Calculated properties

Rb2Na2OsO6 [#12] was studied in HSE06, where its calculated Eg equals 2.5 eV.

ReNi5 [P-62m] was studied in r2SCAN, where its ΔHf equals 0.0 eV/atom.

Within DD-r2SCANH, Sn2Ge3S2Te3 [Cm] (+1% uniaxial strain along [100]) (remark: doubtful: the k-points may have missed a band edge, or a crossing of bands) is found to have a calculated Eg of 0.8 eV.

a film of WRh3 on β-Ga2O3(100) was studied in r2SCAN, where its interfacial energy equals 2.32 J m⁻².